With r²SCAN, we obtain for Ti₃NbGe₂C₂ [P3m1] a 11 component of the elastic stiffness tensor in Voigt notation of 283 GPa, a 12 component of the elastic stiffness tensor in Voigt notation of 125 GPa, a 13 component of the elastic stiffness tensor in Voigt notation of 113 GPa, a 33 component of the elastic stiffness tensor in Voigt notation of 320 GPa, a 44 component of the elastic stiffness tensor in Voigt notation of 135 GPa and a 14 component of the elastic stiffness tensor in Voigt notation of -3.7 GPa.

With r²SCAN, we obtain for Sc₂Mg₂AuCd₃ [P4̄m2] a minimum Sc–Au interatomic distance of 2.92 Å, a minimum Sc–Cd interatomic distance of 2.92 Å, a minimum Mg–Au interatomic distance of 2.94 Å and a minimum Mg–Cd interatomic distance of 2.94 Å.

With r²SCAN, we obtain for Bi₂Mo₃O₁₂ [C2/c] an effective electron mass at 7° to the a direction of 2.8 m_0, an electron effective mass m_e* at 7° from the (001) normal of 2.9 m_0 and an effective electron mass in the b direction of 7.9 m_0.

Calculations on Heusler Ru₂HfSn with r²SCAN yield an a-axis lattice constant of 6.403 Å.

With r²SCAN+rVV10, we obtain for an Al(100)/YScO₃(001) junction, fit 4 a shortest interfacial contact distance of 1.82 Å and an interface dipole (ID) of 1.79 eV.

Calculations on LiCaGaF₆ [P3̄1c] with r²SCAN yield an average electron effective mass of 0.63 m_0.

With r²SCAN, we obtain for AuGeTeO₆ [C2/c] an EFG V_zz (Ge) of -7.46 ×10²¹ V/m², a η of the EFG at Ge of 0.41, a size of the Ge NMR quadrupolar coupling C_Q of 35.4 MHz, a frequency of the uppermost Ge NQR line of 5.81 MHz, an EFG V_zz (Te) of 9.89 ×10²¹ V/m² and a η of the EFG at Te of 0.13.

Calculations on the (110) surface plane of Nb₄Mo [I4/m] (10.3 Å slab) with r²SCAN yield a ⟨d_NN⟩ of 2.711 Å, a film thickness (nucleus to nucleus) of 8.843 Å and a min. internuclear distance of 2.585 Å.

With r²SCAN+rVV10, we obtain for PbPtTe [P213] a shear modulus of 44 GPa and an E-modulus of 116 GPa.

With MACE-MPA-0 (machine-learned potential), we obtain for CrMoFe [Cmmm] a formation energy of 0.11 eV atom⁻¹.

Calculations on TiTaMo₄ [Cmmm] with r²SCAN yield a real part of the dielectric constant at a wavelength of 633 nm of 0.19 and an imaginary dielectric function ε_2(633 nm) of 27.

With r²SCAN, we obtain for Sc2RuPt [P4/mmm] a DOS at the Fermi level (SOC included) of 0.25 per eV per atom and a cohesive energy including spin-orbit coupling of 5.84 eV atom⁻¹.